First-principles data

GGA-PBEsol gives tetragonal MgPt5Ag2 [I4/mmm] a unit-cell volume of 245.5 Å³, a number of formula units Z of 2 and a volume per atom of 15.35 Å³.
GGA-PBEsol predicts that trigonal InB3N3As [P3m1] has a cell volume (Z = 1) of 96.64 Å³.
r²SCAN+D3(BJ) gives cubic BaRa3F8 [Pm-3m] a volume of the unit cell of 252.8 Å³ and a number of formula units Z of 1.
HSE06 gives BaTi4(PO4)6 [R-3] a volume of the conventional unit cell (hexagonal axes) of 1395 Å³, a number of atoms in the cell of 105 and a volume per atom of 13.29 Å³.